## Na₃KF₄ (space group Pm3̄m)
LDA results
remark: doubtful: it includes the strain energy of another functional's geometry
ΔH_mix relative to NaF (Fm3̄m) and KF (Fm3̄m): 74.80 meV per atom